Q: What does r2SCAN meta-GGA give for Sc2V3O8 (C2/m)?
A: The frequency of the lowest-lying optic mode at the zone centre is 183 cm⁻¹.

Q: What does r2SCAN meta-GGA give for monoclinic Gd2O3 (C2/m)?
A: The frequency of the lowest-lying optic mode at the zone centre is 68 cm⁻¹.